Calculated properties

* lithium peroxide (C2/m, #12), Cl substituting for O (Cl_O): r2SCAN with HSE06 band edges transition level above valence band (+1/0) 1.11 eV, transition level below conduction band (+1/0) 3.79 eV, transition level above valence band (0/-1) 2.63 eV, transition level below conduction band (0/-1) 2.27 eV